SrPb2(BO3)2 (space group P-3) | r²SCAN+rVV10 | layer exfoliation energy: 13.7 meV/Å^2 | E_exf per atom: 28 meV atom⁻¹ | exfoliation energy E_exf referenced to a more stable stacking sequence: 14.3 meV/Å^2 | depth of the monolayer valence band maximum below the vacuum level: 5.30 eV
In2AuSe (space group Cmc21) | r²SCAN+rVV10 | Se 4p-band center vs. E_F (occupied states): -3.59 eV